At the DFT-PBE level, LaIrC (P2$_1$3) shows a unit-cell volume of 204.0 Å³ and a number of formula units Z of 4.

At the DFT-PBEsol level, RaPd$_5$ (P6/mmm) shows a unit-cell volume of 114.5 Å³, a number of atoms in the cell of 6 and a volume per atom of 19.09 Å³.

At the r2SCAN+rVV10 level, SrF (P4/nmm) shows a cell volume V of 106.6 Å³ and a number of atoms in the cell of 4.

According to PET-MAD-S 1.6 (machine-learned potential), AsGa$_2$Al$_5$N$_8$ (P$\bar{4}$2m) has a unit cell volume of 177.7 Å³ and a number of formula units Z of 1.

According to HISS, Pb2AlTaO6 (Pmm2) has a volume of the unit cell (Z = 1) of 120.7 Å³.

At the HSE06+D3 level, Sn$_{11}$WS$_{24}$ (R$\bar{3}$) shows a unit cell volume (hexagonal axes) of 2336 Å³ and a number of formula units Z of 3.

At the PBE+D3(BJ) level, BaCdMgTeO6 (F-43m) shows a cell volume V (Z = 4) of 522.1 Å³.

According to r2SCANh, CaMg$_2$CdTe$_2$Se$_2$ (I4/mmm) has a unit cell volume (Z = 2) of 408.6 Å³.